First-principles data

YRhBi₂ (P4/nmm) was studied in r2SCAN+rVV10, where its crystallographic density Dx equals 10.4 g/cm³.
Within r2SCAN+U, Mn₂(PO₄)₃ (R3̄) is found to have a crystallographic density Dx of 3.24 g/cm³.
amorphous As33Se43S24 was studied in r2SCAN+rVV10 (remark: a learned potential made the glass), where its dens. equals 3.897 g/cm³, its Young's modulus (Y) equals 12.998 GPa, its average coordination number Z equals 2.330, its average bond length equals 2.359 angstrom and its per-atom formation energy equals -0.027 eV/atom.
TiMnCoRh (F4̄3m) was studied in r²SCAN, where its crystallographic density Dx equals 8.10 g/cm³.
As measured, CsSnCl3 (monoclinic, P21/c) has a density of 3.46 g/cm³ (single crystal, X-ray density). CsSnCl₃ (I4/mcm) was studied in HSE, where its crystallographic density Dx equals 3.418 g/cm³, its ⟨dNN⟩ equals 2.982 angstrom, its length of lattice vector a equals 7.853 angstrom, its c-axis length equals 11.28 angstrom and its average nearest-neighbor distance at the 2-coordinate Cl site equals 2.817 angstrom.
VWS₃Se (P3m1) was studied in r2SCAN+D3(BJ), where its crystallographic density Dx equals 6.183 g/cm³, its ⟨dNN⟩ equals 2.397 angstrom, its length of lattice vector a equals 3.200 angstrom, its c-axis length equals 12.41 angstrom and its average nearest-neighbor distance at the 6-coordinate V site equals 2.406 angstrom.
Within r²SCAN, Zr₆OsNi (I4/mmm) is found to have a crystallographic density Dx of 8.258 g/cm³, a ⟨dNN⟩ of 2.895 angstrom, a length of lattice vector a of 4.624 angstrom, a c-axis length of 14.97 angstrom and an average nearest-neighbor distance at the 8-coordinate Os site of 2.811 angstrom.
BaSrCa (P3m1) was studied in r²SCAN, where its crystallographic density Dx equals 2.71 g/cm³.
HfSn₃O₈ (Cmmm) was studied in r²SCAN, where its crystallographic density Dx equals 7.50 g/cm³, its signed distance to the hull of all other phases (positive above) equals 27 meV/atom and its cohesive energy of the solid equals 5.56 eV/atom.
Within r2SCAN+rVV10, germanium-tellurium-selenium glass (13 at.% Ge, 22 at.% Te and 65 at.% Se) (remark: a learned potential made the glass) is found to have a dens. of 4.578 g/cm³, a Young's modulus (Y) of 13.979 GPa, an average coordination number Z of 2.303, an average bond length of 2.466 angstrom and a per-atom formation energy of -0.021 eV/atom.
Within r²SCAN, Ag2Ir5 (I4/mmm) is found to have a crystallographic density Dx of 18.59 g/cm³, a ⟨dNN⟩ of 2.690 angstrom, a length of lattice vector a of 2.736 angstrom, a c-axis length of 28.08 angstrom and an average nearest-neighbor distance at the 12-coordinate Ir site of 2.737 angstrom.
Within r2SCAN+U, Cs₄Li₂Cu₄CoAlF₂₄ (P1) is found to have a crystallographic density Dx of 4.31 g/cm³.
When ScC (Fm-3m) is measured, the density is 3.59 g/cm³. Within r²SCAN, ScC (Pnma) is found to have a crystallographic density Dx of 3.81 g/cm³, a signed distance to the hull of all other phases (positive above) of 8 meV/atom, a cohesive energy of the solid of 6.40 eV/atom and a N(EF) of 0.27 per eV per atom.
indium-germanium-selenium glass (13 at.% In, 22 at.% Ge and 65 at.% Se) was studied in r2SCAN+rVV10 (remark: a learned potential made the glass), where its dens. equals 4.651 g/cm³, its Young's modulus (Y) equals 20.995 GPa, its average coordination number Z equals 2.919, its average bond length equals 2.494 angstrom and its per-atom formation energy equals -0.308 eV/atom.
Mg₂PdTe₂ (I4̄2d) was studied in r2SCAN+rVV10, where its crystallographic density Dx equals 5.83 g/cm³, its signed distance to the hull of all other phases (positive above) equals 42 meV/atom and its cohesive energy of the solid equals 3.43 eV/atom.
Sr₂NiO₄ (R32) was studied in r2SCAN+U, where its crystallographic density Dx equals 5.21 g/cm³, its signed distance to the hull of all other phases (positive above) equals 110 meV/atom and its N(EF) equals 0.40 per eV per atom.
amorphous As20Ge20Se33Te27 was studied in r2SCAN+rVV10 (remark: a learned potential made the glass), where its dens. equals 4.741 g/cm³, its Young's modulus (Y) equals 18.418 GPa, its average coordination number Z equals 2.617, its average bond length equals 2.504 angstrom and its per-atom formation energy equals -0.042 eV/atom.
KNbTe₂ (P31m) was studied in r2SCAN+rVV10, where its crystallographic density Dx equals 5.50 g/cm³, its signed distance to the hull of all other phases (positive above) equals 56 meV/atom and its cohesive energy of the solid equals 3.95 eV/atom.
Pb₃HgSe₂Te₂ (R3̄m) was studied in r²SCAN, where its crystallographic density Dx equals 8.429 g/cm³, its ⟨dNN⟩ equals 3.092 angstrom, its length of lattice vector a equals 4.436 angstrom, its c-axis length equals 42.84 angstrom and its average nearest-neighbor distance at the 6-coordinate Hg site equals 2.971 angstrom.
Na₂CdGeO₄ (I4̄2m) was studied in r²SCAN, where its crystallographic density Dx equals 4.26 g/cm³, its signed distance to the hull of all other phases (positive above) equals 34 meV/atom and its cohesive energy of the solid equals 4.03 eV/atom.
Within r²SCAN, cobalt-silicon-phosphorus glass (75 at.% Co, 10 at.% Si and 15 at.% P) (remark: a learned potential made the glass) is found to have a dens. of 7.859 g/cm³, an average coordination number Z of 11.9, an average bond length of 2.479 angstrom and a per-atom formation energy of -0.142 eV/atom.
Ba₂LaGaTeSe₄ (Ima2) was studied in SCAN, where its crystallographic density Dx equals 5.57 g/cm³.
Within r2SCAN+rVV10, CsLiAl₂Te₂S₂ (C2/m) is found to have a crystallographic density Dx of 3.61 g/cm³ and a cohesive energy of the solid of 3.80 eV/atom.
Within r²SCAN, Ti₄TaRh₃ (P4/mmm) is found to have a crystallographic density Dx of 9.197 g/cm³, a ⟨dNN⟩ of 2.693 angstrom, a length of lattice vector a of 3.124 angstrom, a c-axis length of 12.60 angstrom and an average nearest-neighbor distance at the 12-coordinate Rh site of 2.816 angstrom.